DFT results

Q: What does the study of adsorption in the RPA (on RPBE's orbitals and structures) give for the (110) face of YPdAu intermetallic in I4mm (sites: 2)?
A: The RPA site-preference energy of CO (top minus best other site) is 0.04 eV.